crystal  symmetry  method  formation energy [eV atom⁻¹]
Li6FeV3(PO4)6  P1  r2SCAN+U  -2.54